{"compound": "CsKMgCdSb2", "space_group": "Pmm2", "method": "HSE06", "unit-cell volume [Å³]": 211.8, "number of formula units Z": 1}
{"compound": "ordered Na₀.₅Li₂.₅H₂At", "space_group": "C222, No. 21", "method": "PBEsol", "cell volume (24 atoms) [Å³]": 371.3, "volume per atom [Å³]": 15.47}
{"compound": "L12 Pt₃Pb", "space_group": "Pm3̄m, No. 221", "method": "PBE", "volume of the conventional unit cell (Z = 1) [Å³]": 70.39}
{"compound": "TaMoPt2", "space_group": "P4/mmm", "method": "r2SCAN", "unit cell volume [Å³]": 62.48, "number of atoms in the cell": 4}
{"compound": "YTeBr", "space_group": "Pmmn, No. 59", "method": "rev-vdW-DF2", "unit cell volume [Å³]": 206.6, "number of atoms in the cell": 6}
{"compound": "SrAlGeH", "space_group": "P3m1", "method": "PBEsol", "unit cell volume (Z = 1) [Å³]": 75.08}
{"compound": "nickel(III) chloride", "space_group": "Fdd2, No. 43", "method": "PBE", "unit cell volume [Å³]": 1458, "number of formula units Z": 16}
{"compound": "W₃Pb", "space_group": "Pm3̄n, No. 223", "method": "HSE06", "conventional cell volume (Z = 2) [Å³]": 136.7, "volume per atom [Å³]": 17.08}
{"compound": "GaB₄As₄Sb", "space_group": "Imm2, No. 44", "method": "HISS", "unit cell volume (Z = 2) [Å³]": 317.3}
{"compound": "Mn₂RhIn", "space_group": "F4̄3m, No. 216", "method": "AM05", "remark": "not the ground state", "conventional cell volume [Å³]": 240.2, "number of formula units Z": 4}
{"compound": "GdAuAl₄Ge₂", "space_group": "R3̄m, No. 166", "method": "r2SCAN", "cell volume V (hexagonal axes, Z = 3) [Å³]": 478.1}
{"compound": "Ge₂AlTaO₆", "space_group": "R3̄, No. 148", "method": "r²SCAN+rVV10", "volume of the unit cell (hexagonal axes) [Å³]": 826.3, "number of formula units Z": 6}
{"compound": "ZrNiSi₂", "space_group": "Immm, No. 71", "method": "r2SCAN", "unit cell volume [Å³]": 469.8, "number of formula units Z": 8}
{"compound": "Zr₂NiSi", "space_group": "Pmma, No. 51", "method": "r2SCAN", "conventional cell volume [Å³]": 138.0, "number of atoms in the cell": 8, "volume per atom [Å³]": 17.25}
{"compound": "BaMgSi", "space_group": "Pnma, No. 62", "method": "r2SCAN", "conventional cell volume [Å³]": 334.8, "number of formula units Z": 4}
{"compound": "Ca2AgO3", "space_group": "P-1", "method": "r2SCAN", "unit cell volume (12 atoms) [Å³]": 163.2}
{"compound": "CuHf₆N₄", "space_group": "Cmcm, No. 63", "method": "r2SCAN", "volume of the unit cell [Å³]": 593.1, "number of atoms in the cell": 44, "volume per atom [Å³]": 13.48}
{"compound": "Li₅FBr₄", "space_group": "I4/mmm, No. 139", "method": "SevenNet-0 (machine-learned potential)", "unit cell volume [Å³]": 403.7, "number of atoms in the cell": 20}
{"compound": "SrCaSSe", "space_group": "R3m, No. 160", "method": "MACE-MPA-0 (machine-learned potential)", "unit cell volume (hexagonal axes) [Å³]": 326.4, "number of formula units Z": 3}
{"compound": "CaIn2Se4", "space_group": "I422", "method": "r²SCAN+D3(BJ)", "volume of the conventional unit cell [Å³]": 381.3, "number of formula units Z": 2, "volume per atom [Å³]": 27.24}
{"compound": "B3 beryllium monosulfide", "method": "HSE06", "cell volume V (Z = 4) [Å³]": 114.2}
{"compound": "Mg2STe", "space_group": "I-42d", "method": "HSE06", "volume of the unit cell [Å³]": 442.4, "number of formula units Z": 4}
{"compound": "TiCu", "space_group": "P4mm, No. 99", "method": "r2SCAN", "volume of the unit cell (6 atoms) [Å³]": 85.32}
{"compound": "ordered Mg₀.₇₅Zn₀.₂₅O", "space_group": "C2/m, No. 12", "method": "PET-OMAD-S (machine-learned potential)", "cell volume [Å³]": 151.4, "number of atoms in the cell": 16}